First-principles data

Compound  Space group  System  Theory  K0 [GPa]
B₂AsSb  P4̄m2  +2% biaxial strain in the (100) plane  PBEsol  103